DFT (r2SCAN) gives Ag<sub>2</sub>SrO<sub>4</sub> (I4<sub>1</sub>/a, no. 88) (at T = 300 K) a lattice thermal conductivity of 14 W/(m K), a phonon thermal conductivity of the isotopically pure crystal of 14 W/(m K), a phonon thermal conductivity κ<sub>ph</sub> in grains of size 100 nm of 7.7 W/(m K), a thermal diffusivity of the lattice of 5.8 mm²/s, a volumetric heat capacity at constant volume of 2.41 MJ/(m³ K) and an anharmonic phonon linewidth as a percentage of phonon frequency (weighted by heat capacity) of 1.2.